Formula & Symmetry & System & Theory & Result & expt. \\
\hline
D03 tricopper antimonide & - & - & DFT-r2SCAN & lightness (L*) 86; CIELAB red-green coordinate a* -1; color parameter b* -1; CIELAB chroma 1 & - \\
Cu$_{6}$ZnO$_{8}$ & Fm$\bar{3}$m, #225 & - & DFT-r2SCAN & magnetic moment 0.13 μB/atom & - \\
rosickyite (sulfur) & - & - & r2SCAN+rVV10 shifted to the HSE06 gap & refractive index for 589 nm light polarised parallel to the c-axis 2.12; index of refraction for 589 nm light polarized perpendicular to the bc-plane 2.41; n$_{b}$(589 nm) 2.53 & S (Fddd): refractive index 2.038 (native sulphur) \\
Fr$_{2}$LiLuCl$_{6}$ & Fm$\bar{3}$m, #225 & - & DFT-HSE06 & calculated E$_{g}$ 6.77 eV & - \\
NaLi$_{5}$BeTe$_{4}$ & C2/c, #15 & - & DFT-r2SCAN & splitting between the top two valence bands at the VBM 0.02 eV & - \\
Ta8MoGa2Ge & Cccm & (100) surface & DFT-r2SCAN & WF 4.25 eV & - \\
MnAu$_{6}$Zn & Pcca, #54 & - & DFT-r2SCAN & mean atomic volume 16.8 Å^3/atom & - \\
α-phosphorus sesquisulfide & - & - & the Bethe-Salpeter equation (on r2SCAN's bands) & lowest singlet exciton binding energy from the Bethe–Salpeter equation 0.881 eV; splitting between the lowest singlet and the first non-dark singlet 16 meV; singlet–triplet energy gap ΔE$_{ST}$ 261.9 meV & - \\
Mn2TaAl & P4/mmm & - & DFT-r2SCAN & unsigned quadrupole coupling constant (QCC) of Ta 607 MHz; Ta NQR frequency ν$_{NQR}$ (highest line) 130 MHz; main component V$_{zz}$ of the EFG tensor at Al 1.55 ×10²¹ V/m²; η of the EFG at Al 0.00; unsigned quadrupole coupling constant (QCC) of Al 5.51 MHz; Al NQR frequency ν$_{NQR}$ (highest line) 1.65 MHz & - \\
Sc5Mg4Ag & P4/mmm & - & DFT-r2SCAN & ε$_{2}$ at 0.5 eV excluding the intraband (Drude) term 40; ε$_{2}$ at 0.75 eV excluding the intraband (Drude) term 24; ε$_{2}$ at 1 eV excluding the intraband (Drude) term 18; ε$_{2}$ at 1.25 eV excluding the intraband (Drude) term 18; ε$_{2}$ at 1.5 eV excluding the intraband (Drude) term 19; ε$_{2}$ at 2 eV excluding the intraband (Drude) term 16 & - \\
ScTe$_{5}$ & Cm, #8 & - & r2SCAN+rVV10 & mean Bader effective charge Q$_{B}$ of Sc 1.62 e; mean Bader effective charge Q$_{B}$ of Te -0.32 e & - \\
Mn$_{2}$BrCl$_{3}$ & C2/m, #12 & - & r2SCAN+U+rVV10 & m*$_{e}$ (∥ layers) 1.3 m0; density of states effective mass for electrons 6.1 m0; effective density of states in the conduction band at room temperature 3.7e+20 cm⁻³; energy separation to the next conduction band of the same spin 0.00 eV; hole effective mass m$_{h}$* 1.7 m0; intralayer hole effective mass 1.1 m0 & - \\